[r2SCAN+rVV10] Br6 Cs2 Mn1 Sr1 (Fm-3m): unit cell volume = 1416 Å³, number of atoms in the cell = 40, volume per atom = 35.40 Å³
[PBEsol] Ca2 N1 (R-3m): unit-cell volume (hexagonal axes) = 208.8 Å³, number of atoms in the cell = 9
[r2SCAN+D4] Ge3 Mo5 (P63/mcm): cell volume (Z = 2) = 241.8 Å³, volume per atom = 15.11 Å³
[PBEsol] B1 In5 N6 (P3m1): conventional cell volume = 168.1 Å³, number of atoms in the cell = 12
[r2SCAN+rVV10] BaAc9ON8H (P4/mmm): unit cell volume (20 atoms) = 416.6 Å³
[PET-MAD-S 1.6+D3(BJ) (machine-learned potential)] Bi1 Sb1 Te3 (P2/m): volume of the conventional unit cell (Z = 2) = 339.7 Å³
[SevenNet-l3i5 (machine-learned potential)] monoclinic Ba2BiSbO6: unit-cell volume = 325.0 Å³, number of atoms in the cell = 20
[PBE] Se3 Y2 (Fddd): cell volume (80 atoms) = 2344 Å³
[MACE-MPA-0 (machine-learned potential)] As2 Fe1 P2 Ru3 Y2 (C2): cell volume = 326.0 Å³, number of atoms in the cell = 20
[HSE06] Bi2 S2 Se1 (Immm): volume of the unit cell = 300.1 Å³, number of formula units Z = 2
[r2SCAN] Cd2 Mg1 O3 (Cmc21): unit cell volume = 349.7 Å³, number of formula units Z = 4
[PBEsol] ordered ZnSe0.4Te0.6 (R3m): cell volume (hexagonal axes) = 771.0 Å³, number of atoms in the cell = 30, volume per atom = 25.70 Å³
[PET-OMat-S (machine-learned potential)] Cu4 La1 Pd1 (R3m): conventional cell volume (hexagonal axes) = 293.2 Å³, number of atoms in the cell = 18
[PBE+D3(BJ)] Mo2 S3 Te1 (Cm): unit-cell volume = 455.3 Å³, number of formula units Z = 4
[r2SCAN] La2NiSiO6 (P4/mmm) (remark: not the ground state; doubtful): conventional cell volume = 110.8 Å³, number of formula units Z = 1
[r2SCAN+SOC] CsVCl6 (R-3m): volume of the unit cell (hexagonal axes, 24 atoms) = 726.1 Å³